First-principles data

We ran BEEF-vdW on hexagonal Ti₆Se₅O (P6̄2m) and found that its unit-cell volume (Z = 1) is 194.8 Å³. When CrRh (P4/mmm) is calculated with OFR2, the cell volume is 24.86 Å³ and the number of atoms in the cell is 2. When tetragonal Pd₃Pt₂Fe₂ (I4/mmm) is calculated with MACE-MPA-0 (machine-learned potential), the cell volume V (Z = 2) is 205.0 Å³. We ran vdW-DF3-opt1 on tetragonal AgNi₄Ca₂Sb₃ (P4̄m2) and found that its unit-cell volume (10 atoms) is 188.0 Å³. When tetragonal GaInCu (P4/nmm) is calculated with r2SCAN, the unit-cell volume is 110.1 Å³ and the number of formula units Z is 2. When cubic Cu₆₃Os (Fm3̄m) is calculated with r2SCAN, the volume of the conventional unit cell is 2944 Å³, the number of atoms in the cell is 256 and the volume per atom is 11.50 Å³. When cubic Na₂O (sodium oxide) (Pn3̄m) is calculated with PBE, the unit-cell volume (Z = 2) is 131.0 Å³ and the volume per atom is 21.84 Å³. When orthorhombic Sb₂O₃ (antimony trioxide) (P2₁2₁2₁) is calculated with r2SCAN, the unit cell volume is 693.6 Å³ and the number of formula units Z is 8. When monoclinic Si₂GeO₆ (C2) is calculated with r2SCAN, the volume of the unit cell is 232.4 Å³ and the number of formula units Z is 2. When tetragonal NbCs₂F₄ (I4/mmm) is calculated with r2SCAN, the unit cell volume is 280.4 Å³ and the number of atoms in the cell is 14. When triclinic NiSr₂ (P1̄) is calculated with r2SCAN, the cell volume V (6 atoms) is 225.7 Å³ and the volume per atom is 37.62 Å³. When rhombohedral MnCd₄S₅ (R3m) is calculated with r2SCAN, the cell volume V (hexagonal axes, 30 atoms) is 738.3 Å³ and the volume per atom is 24.61 Å³. When Sr4SeTe3 (Cmmm) is calculated with r2SCAN, the cell volume (16 atoms) is 575.5 Å³. We ran r2SCAN on Mg4Cu3Sn4 (P-4m2) and found that its cell volume is 231.6 Å³ and its number of atoms in the cell is 11. We ran r²SCAN+rVV10 on cristobalite-type boron phosphate (I4̄) and found that its volume of the conventional unit cell is 123.4 Å³ and its number of formula units Z is 2. When triclinic WTi₅ (P1̄) is calculated with SevenNet-l3i5 (machine-learned potential), the volume of the unit cell is 101.9 Å³ and the number of formula units Z is 1.